Computed values

Fe2CoNi (R-3m) by PBEsol -> conventional cell volume (hexagonal axes, Z = 3) 129.4 Å³, volume per atom 10.78 Å³
Y2RuGeSi (C2/m) by r²SCAN -> conventional cell volume (Z = 4) 405.8 Å³
VIr3 (Pm-3m) by r²SCAN -> conventional cell volume 55.28 Å³, number of atoms in the cell 4
B11 TiAu (P4/nmm) by r²SCAN -> conventional cell volume (Z = 2) 67.43 Å³
VRu2Zn (Immm) by HSE03 -> conventional cell volume 105.2 Å³, number of atoms in the cell 8
Zn4S2SeTe (Ama2) by Stillinger-Weber (force field) -> conventional cell volume (32 atoms) 733.1 Å³
CoFe (R-3m) by EAM (force field) -> conventional cell volume (hexagonal axes) 67.75 Å³, number of formula units Z 3, volume per atom 11.29 Å³
Pb2CoVO6 (C2/m) by PBE+U -> conventional cell volume (Z = 2) 244.8 Å³, volume per atom 12.24 Å³
Hf5TaRu4 (P4/mmm) by r²SCAN -> conventional cell volume 174.6 Å³, number of formula units Z 1
Pb6HgSe7 (I4/mmm) by HSE06 -> conventional cell volume (28 atoms) 805.7 Å³
hexagonal perovskite barium nickelate by rev-vdW-DF2 -> conventional cell volume 134.9 Å³, number of formula units Z 2
NbMoC2 (P-6) by PET-OMat-S (machine-learned potential) -> conventional cell volume (12 atoms) 132.7 Å³
HfPd3 (R-3m) by PBEsol -> conventional cell volume (hexagonal axes, 36 atoms) 557.6 Å³
ordered PbSnS1.5Te0.5 (Pmm2) by PBEsol -> conventional cell volume 214.3 Å³, number of atoms in the cell 8, volume per atom 26.79 Å³
Fe8Co4SnGe3 (P-43m) by r²SCAN -> conventional cell volume 191.6 Å³, number of formula units Z 1, volume per atom 11.97 Å³
GaAl3BN5 (Cm) by PBEsol -> conventional cell volume 192.8 Å³, number of atoms in the cell 20
Ti2Ga (P-62m) by optPBE-vdW -> conventional cell volume (Z = 2) 100.2 Å³
CaRh2O6 (P-31m) by r²SCAN (remark: doubtful) -> conventional cell volume 113.6 Å³, number of atoms in the cell 9
BiB3SeS5 (P21/c) by r2SCAN+rVV10 -> conventional cell volume 902.4 Å³, number of formula units Z 4
Al3BAs4 (Pmm2) by r²SCAN -> conventional cell volume 163.5 Å³, number of formula units Z 1
LiCaP (P6_3/mmc) by LAK -> conventional cell volume 115.7 Å³, number of atoms in the cell 6, volume per atom 19.28 Å³
ferroelectric LiNbO3 (R3c) by PBE -> conventional cell volume (hexagonal axes, Z = 6) 326.9 Å³
NiV2S6 (C2/m) by r2SCAN+rVV10 -> conventional cell volume (Z = 2) 307.3 Å³, volume per atom 17.07 Å³
Co3Ag2Cu3 (P3m1) by r2SCAN+rVV10 -> conventional cell volume (Z = 1) 101.3 Å³